Simulation summary

[DFT (r2SCAN)] InAl4P4Sb (space group R3m): lowest optical phonon at the zone centre (negative if imaginary) = 43.09 cm⁻¹